Computed values

GFN1-xTB (tight binding) run on cubic InN, under uniaxial strain of +1% in the [110] direction finished: total energy per atom referenced to zero strain = 0.464 meV atom⁻¹, axial stress under uniaxial loading (tensile positive) = 0.862 GPa
PET-OMAD-S+D3(BJ) (machine-learned potential) run on tungstenite (WS2) [P63/mmc], +2.4% [0001]/[11-20] shear strain finished: total energy per atom referenced to zero strain = 0.796 meV atom⁻¹, τ_shear = 0.628 GPa
MACE-MPA-0 (machine-learned potential) run on HgBe3S2Se2 [Pmm2], (001) in-plane biaxial strain of +0.8% finished: total energy per atom referenced to zero strain = 0.750 meV atom⁻¹, average in-plane stress (tensile positive) = 0.799 GPa
HSE06 run on orthorhombic SrCuO2, (010) in-plane biaxial strain of -1% finished: total energy per atom referenced to zero strain = 1.379 meV atom⁻¹, average in-plane stress (tensile positive) = -1.576 GPa
PET-OMAD-S (machine-learned potential) run on hawleyite (CdS), under uniaxial strain of +1% in the [001] direction finished: total energy per atom referenced to zero strain = 0.229 meV atom⁻¹, axial stress under uniaxial loading (tensile positive) = 0.287 GPa
PET-OMat-S (machine-learned potential) run on Ru8Si [I4/mmm], uniaxial ε_[110] = +2.4%, ε_⊥ = 0 finished: total energy per atom referenced to zero strain = 9.502 meV atom⁻¹, axial stress under uniaxial loading (tensile positive) = 9.071 GPa
PET-OMat-S+D3(BJ) (machine-learned potential) run on ScIn2N3 [P-3m1], -1.5% (0001) biaxial strain, out-of-plane dimension fixed finished: total energy per atom referenced to zero strain = 8.115 meV atom⁻¹, average in-plane stress (tensile positive) = -7.330 GPa
r²SCAN run on Pt3Pd2In [Fddd], -3% (001) biaxial strain, out-of-plane dimension fixed (remark: doubtful) finished: total energy per atom referenced to zero strain = 45.25 meV atom⁻¹
r²SCAN run on CsRb2InBr4 [P2/m], under uniaxial strain of +3.6% in the [010] direction finished: total energy per atom referenced to zero strain = 1.796 meV atom⁻¹, axial stress under uniaxial loading (tensile positive) = 0.391 GPa
PBEsol run on ordered Cd0.4Zn0.6O [Cm], under uniaxial strain of -1.2% in the [100] direction finished: total energy per atom referenced to zero strain = 0.688 meV atom⁻¹, axial stress under uniaxial loading (tensile positive) = -1.357 GPa
PET-OMat-S+D3(BJ) (machine-learned potential) run on HfS3 [P21/m], under uniaxial strain of +2% in the [100] direction finished: total energy per atom referenced to zero strain = 2.728 meV atom⁻¹, axial stress under uniaxial loading (tensile positive) = 2.135 GPa
SevenNet-l3i5 (machine-learned potential) run on Sb2Te3 [R-3c], uniaxial ε_[1-100] = +2%, ε_⊥ = 0 finished: total energy per atom referenced to zero strain = 0.861 meV atom⁻¹, axial stress under uniaxial loading (tensile positive) = 0.335 GPa
MACE-MPA-0+D3(BJ) (machine-learned potential) run on rhombohedral Al4C3, +5.4% [0001]/[11-20] shear strain finished: total energy per atom referenced to zero strain = 9.578 meV atom⁻¹, τ_shear = 4.971 GPa
r2SCAN+rVV10 run on SrPb5Te6 [C2/m], +4.5% biaxial strain in the (010) plane finished: total energy per atom referenced to zero strain = 32.36 meV atom⁻¹, average in-plane stress (tensile positive) = 3.090 GPa
LDA run on KN3 [R-3m], +4.5% shear strain between [1-100] and [11-20] finished: total energy per atom referenced to zero strain = 0.610 meV atom⁻¹, τ_shear = 0.255 GPa
r2SCAN+D3(BJ) run on In2Te3 [Cmc21], +0.5% biaxial strain in the (001) plane finished: total energy per atom referenced to zero strain = 0.266 meV atom⁻¹, average in-plane stress (tensile positive) = 0.272 GPa